{"formula": "Ba4SnF10", "sg": "I4/m", "xc": "DFT (PBEsol)", "volume of the unit cell (Z = 2) [Å³]": 564.0}
{"formula": "B4Se4ClF3", "sg": "Amm2", "xc": "DFT-LDA", "volume of the unit cell (Z = 2) [Å³]": 491.5, "volume per atom [Å³]": 20.48}
{"formula": "VNi47Ge16 (vanadium nickel germanide)", "sg": "#139", "xc": "r2SCAN meta-GGA", "volume of the unit cell [Å³]": 1420, "number of atoms in the cell": 128}
{"formula": "Ge2Sb2Te5", "sg": "#156", "xc": "r2SCAN+rVV10", "volume of the unit cell (Z = 1) [Å³]": 270.4}